DFT results

IrAl7 (#47) | r2SCAN | unit-cell volume (Z = 1) 121.1 Å³ | volume per atom 15.14 Å³
GeTc2O6 (#162) | HSE06 | unit cell volume (Z = 1) 89.19 Å³
SnZrBr6 (#12) | LDA | cell volume V (16 atoms) 488.0 Å³ | volume per atom 30.50 Å³
GeSiC (#44) | MACE-MPA-0 (machine-learned potential) | volume of the unit cell (Z = 4) 170.1 Å³
ZrPt2S2Se4 (#12) | rVV10 | volume of the conventional unit cell 406.9 Å³ | number of formula units Z 2
LaInSn6 (#123) | r2SCAN | unit cell volume (8 atoms) 219.4 Å³
A15 Ti3Sb | CHGNet 0.3.0 (machine-learned potential) | conventional cell volume 142.8 Å³ | number of formula units Z 2
Bi8Se3 (R-3m) | r2SCAN+D4 | unit cell volume (hexagonal axes) 1080 Å³ | number of formula units Z 3